Al5Ag4Ni (space group P3m1, trigonal), -2% biaxial strain in the (0001) plane by PBEsol+DMFT → electronic heat capacity coefficient 8.74 mJ/(mol K²)
Ag12Zn3Sn (space group P4/mmm) by r²SCAN → distance to the convex hull 28 meV/atom, cohesion energy 2.62 eV per atom, density of states at the Fermi energy 0.26 per eV per atom, γ_band 9.8 mJ/(mol K²), mass density 9.79 g/cm3, DFT+SOC formation energy 0.007 eV per atom
MoWVSe6 (space group P3m1, trigonal), on the lattice of NbWMoSe6 by PBEsol+DMFT → electronic heat capacity coefficient 15.507 mJ/(mol K²)
MnBi2Te4 (space group R-3m, rhombohedral) by r2SCAN+rVV10 → mass density at 300 K 7.20 g/cm3, static bulk modulus 31 GPa, B(0 K) 30 GPa, B(300 K) 26 GPa, heat capacity C_p at 300 K 174.3 J/(mol K), specific heat capacity at 300 K 0.177 J/g·K
RhNi2La (space group R-3m, rhombohedral) by r²SCAN → distance to the convex hull 89 meV/atom, cohesion energy 5.02 eV per atom, density of states at the Fermi energy 0.56 per eV per atom, γ_band 5.28 mJ/(mol K²), mass density 8.19 g/cm3
MoAgZn2 (space group P4/mmm) by PBEsol+DMFT → electronic heat capacity coefficient 3.184 mJ/(mol K²)
PtNiPuU (space group F-43m, cubic) by r²SCAN → distance to the convex hull 137 meV/atom, cohesion energy 5.30 eV per atom, density of states at the Fermi energy 0.89 per eV per atom, γ_band 8.36 mJ/(mol K²), mass density 17.24 g/cm3, DFT+SOC formation energy -0.551 eV per atom
InPd2Ca (space group Fm-3m, cubic) by r²SCAN → distance to the convex hull 46 meV/atom, cohesion energy 3.86 eV per atom, density of states at the Fermi energy 0.46 per eV per atom, γ_band 4.32 mJ/(mol K²), mass density 8.03 g/cm3
SnThLiP3 (space group P-3m1, trigonal) by r2SCAN+rVV10, harmonic, at constant volume → molar heat capacity at constant volume at 298 K (harmonic, r²SCAN) 135.0 J/(mol K)
Al2PtRh (space group Pmmm, orthorhombic) by PBEsol+DMFT → electronic heat capacity coefficient 2.624 mJ/(mol K²)
spinel Y2MgS4 (space group Fd-3m) by r²SCAN → C_V,m at 50 K 33.6 J/(mol K), C_V,m at 100 K 90.3 J/(mol K), C_V,m at 200 K 143.5 J/(mol K), C_V,m at 298 K 159.6 J/(mol K), C_V,m at 600 K 170.8 J/(mol K), C_V,m at 1000 K 172.9 J/(mol K)
MoTe2 (space group P21/m) by r2SCAN+rVV10 → vibrational entropy at 50 K 13.8 J/(mol K), vibrational entropy at 100 K 40.5 J/(mol K), vibrational entropy at 200 K 82.5 J/(mol K), vibrational entropy at 298 K 110.1 J/(mol K), vibrational entropy at 600 K 161.1 J/(mol K), vibrational entropy at 1000 K 198.9 J/(mol K); vs measured: MoTe2 (P63/mmc): standard entropy 115.27 J/(mol K)
Li3Pt2P (space group I41/amd) by r²SCAN → distance to the convex hull 0.0 meV/atom, cohesion energy 4.02 eV per atom, density of states at the Fermi energy 0.22 per eV per atom, γ_band 3.12 mJ/(mol K²), mass density 9.66 g/cm3, DFT+SOC formation energy -0.751 eV per atom
Sr3NaSbO6 (space group R-3c, rhombohedral) by r²SCAN → vibrational entropy at 50 K 15 J/(mol K), vibrational entropy at 100 K 65 J/(mol K), vibrational entropy at 200 K 168 J/(mol K), vibrational entropy at 298 K 252 J/(mol K), vibrational entropy at 600 K 425 J/(mol K), vibrational entropy at 1000 K 560 J/(mol K)
MoZrPdSe6 (space group P3m1, trigonal) by PBEsol+DMFT → electronic heat capacity coefficient 3.969 mJ/(mol K²)
Ni2Sc7S2 (space group Imm2, orthorhombic) by r²SCAN → distance to the convex hull 1 meV/atom, cohesion energy 4.90 eV per atom, density of states at the Fermi energy 0.72 per eV per atom, γ_band 18.8 mJ/(mol K²), mass density 4.01 g/cm3